We ran PET-OMAD-S (machine-learned potential) on orthorhombic PbCsBr$_{3}$ in Pnma and found that its volume of the conventional unit cell is 732.1 Å³ and its number of formula units Z is 4.
We ran PET-OMat-S (machine-learned potential) on NbSiC$_{2}$ in R3m and found that its volume of the conventional unit cell (hexagonal axes) is 149.6 Å³, its number of atoms in the cell is 12 and its volume per atom is 12.47 Å³.
We ran optB86b-vdW on RhAl in P3m1 and found that its volume of the conventional unit cell is 57.95 Å³, its number of formula units Z is 2 and its volume per atom is 14.49 Å³.
When TiW3P4 in P-6m2 is calculated with r2SCAN, the volume of the conventional unit cell is 116.7 Å³, the number of atoms in the cell is 8 and the volume per atom is 14.59 Å³.
We ran r2SCAN on AgSrSF in P4/nmm and found that its volume of the conventional unit cell is 150.7 Å³ and its number of atoms in the cell is 8.
When NiCoFeV in Pmmm is calculated with PBEsol (remark: doubtful), the volume of the conventional unit cell is 42.99 Å³, the number of atoms in the cell is 4 and the volume per atom is 10.75 Å³.
We ran r2SCAN on Al$_{4}$GaP$_{4}$Sb in R3m and found that its volume of the conventional unit cell (hexagonal axes, 30 atoms) is 661.8 Å³.
When RuSrO$_{3}$ in P2$_{1}$/m is calculated with HSEsol, the volume of the conventional unit cell is 120.7 Å³ and the number of formula units Z is 2.